| crystal | space group | method | calculated electronic band gap [eV] |
|---|---|---|---|
| Cr3GaTe8Zn2 | R-3m | r2SCAN+rVV10 | 0.0 |